DFT results

Tl3TaS4 (I-43m) | r2SCAN+rVV10 (remark: without LO-TO splitting) | highest zone-center phonon frequency: 428 cm-1
Rb2AgPS4 (P-1), CB electrons | HSE06 with spin–orbit coupling | Seebeck coefficient at 900 K (doping 1e+18 per cm³): -697 μV/K | Seebeck coefficient at 900 K (doping 1e+19 per cm³): -499 μV/K | Seebeck coefficient at 900 K (doping 1e+20 per cm³): -303 μV/K | Seebeck coefficient at 900 K (doping 1e+21 per cm³): -122 μV/K
Cs2CuH3 (P6_3/mmc) | r2SCAN+rVV10 | calculated least direct gap: 2.33 eV
Ca2Zn7Ga (P-4m2) | DFT-r2SCAN | nearest neighbours (Zn–Zn): 2.46 Å | nearest neighbours (Zn–Ga): 2.54 Å | nearest neighbours (Ca–Zn): 3.19 Å
CsPaI6 (R-3m) | r2SCAN+rVV10 | nearest neighbours (Pa–I): 2.93 Å | nearest neighbours (Cs–I): 4.13 Å
stibnite Sb2S3 (Pnma), +4.5% biaxial strain in the (001) plane | r2SCAN+D3(BJ) (remark: without LO-TO splitting) | highest zone-center phonon frequency: 339 cm-1
Rb2CdH4 (Pnma) | DFT-r2SCAN | electrons per atom (filled shells, Rb 4p): 6.0 | band centre from the valence band top (filled shells, Rb 4p): -10.07 eV | electrons per atom (filled shells, Cd 4d): 10 | band centre from the valence band top (filled shells, Cd 4d): -6.71 eV | electrons per atom (filled shells, H 1s): 1.6 | band centre from the valence band top (filled shells, H 1s): -1.04 eV
HfMn2 (P63/mmc) | r2SCAN, with independent particles | film's extinction coefficient k at 365 nm: 2.81 | film's refractive index n at 365 nm: 2.47
Rb6I3Br2Cl (C2/m) | r2SCAN+rVV10 | field gradient Vzz (Br): -1.65 ×10²¹ V/m² | field gradient's asymmetry (Br): 0.31 | quadrupole coupling size (Br): 12.3 MHz | highest NQR line (Br): 6.27 MHz | field gradient Vzz (Cl): -0.62 ×10²¹ V/m² | field gradient's asymmetry (Cl): 0.75
Sn3O4 (P21/c), N on O's site, site 4e at 0.1 0.2 0.72 | DFT-HSE06 (remark: further charges may be stable) | emission width at 300 K (electron capture at charge 0): 0.55 eV
Ge33.33O66.67 glass, nitrogen-for-oxygen substitution, mean over sites | DFT-HSE06 (remark: this method missed its lab check; a learned potential made the glass) | vertical level above valence band (charge 0 to -1): 4.63 eV | vertical level below conduction band (charge 0 to -1): 0.59 eV | vertical level above valence band (charge -1 to 0): 1.76 eV | vertical level below conduction band (charge -1 to 0): 3.47 eV
BaTb2PdO5 (P4/mbm) | DFT-r2SCAN | electrons per atom (filled shells, O 2p): 5.0 | band centre from the valence band top (filled shells, O 2p): -2.55 eV
BaNd2ZnO5 (I4/mcm), at 600 K | DFT-r2SCAN | median free path (heat carriers): 8.0 nm | median speed (heat carriers): 2.6 km/s | median lifetime (heat carriers): 3.0 ps
Y4BSeS2 (Cmmm) | r2SCAN+SOC | formation energy: -1.87 eV/atom
MgAl2O4 (R3m) | DFT-r2SCAN | energy above hull: 19 meV/atom | cohesive energy: 6.13 eV/atom | density: 3.58 g/cm³; vs experimental value: MgAl2O4 (Fd-3m): cohesive energy 6.101 eV per atom; MgAl2O4 (spinel, Fd-3m): density 3.578 g/cm³ (71.7 wt% Al2O3)
SrZnUO5 (C2/c) | DFT-r2SCAN | electrons per atom (filled shells, O 2p): 4.8 | band centre from the valence band top (filled shells, O 2p): -2.27 eV
KCN (R3m) | DFT-r2SCAN | electrons per atom (filled shells, K 3p): 6.0 | band centre from the valence band top (filled shells, K 3p): -11.54 eV | electrons per atom (filled shells, C 2p): 2.5 | band centre from the valence band top (filled shells, C 2p): -1.50 eV | electrons per atom (filled shells, N 2p): 3.7 | band centre from the valence band top (filled shells, N 2p): -2.17 eV
MgSnBr6 (R-3), +3% biaxial strain in the (0001) plane, other dimensions held | DFT-PBEsol | lowest optical phonon at the zone centre (negative if imaginary): 45.96 cm⁻¹
amorphous In80Zn20 oxide | r2SCAN+rVV10 (remark: a learned potential made the glass; this method failed its lab check; its conductivities tend to be low) | Allen-Feldman thermal conductivity (600 K): 0.916 W/(m K)
Ce2PuO4Se (P4/mmm) | r2SCAN+U | sizes of spin moments (with spin-orbit coupling, Ce): 0.84 μB | sizes of spin moments (with spin-orbit coupling, Pu): 3.63 μB
Mn2Cl3F (C2/m) | r2SCAN+U+rVV10 shifted to the HSE06 gap | onset of direct absorption at 1 per μm: 5.45 eV | calculated onset above band gap: 0.51 eV | onset of direct absorption at 10 per μm: 6.48 eV | direct absorption at 589 nm: 0.00 per μm | efficiency of an ideal solar cell 0.5 μm thick by direct absorption: 0.0 %
ScMg3Zr3 (P63/m) | DFT-r2SCAN | plasma frequency: 2.13 eV | rms Fermi velocity: 2.18 ×10⁵ m/s | resistivity times mean free path: 25.5 ×10⁻¹⁶ Ω m² | lowest plasma frequency: 1.88 eV | highest plasma frequency: 2.56 eV | resistivity times mean free path along best axis: 17.6 ×10⁻¹⁶ Ω m²
AgIn3P2Se2 (P-4m2) | r2SCAN with spin–orbit coupling (remark: The undoped crystal's own electrons and holes change the coefficient by 10 μV/K or more up to 10¹⁸ per cm³ at 600 K and up to 10¹⁹ at 900 K, and the second set's often at heavier doping and lower temperature too. Those values, of which some even have their sign reversed, hang on the gap, and on giving electrons and holes the same relaxation time. r2SCAN usually makes a gap too narrow. HSE06 gives these bands a gap of 0.92 eV) | undoped Seebeck coefficient with scattering by density of states (300 K): -709 μV/K | undoped Seebeck coefficient with scattering by density of states (600 K): -321 μV/K | undoped Seebeck coefficient with scattering by density of states (900 K): -198 μV/K
rhombohedral B4C (R-3m) | r2SCAN with spin–orbit coupling | undoped conductivity over relaxation time (a, 900 K): 0.00040 ×10¹⁸ per Ω m s | undoped conductivity over relaxation time (c, 900 K): 0.00070 ×10¹⁸ per Ω m s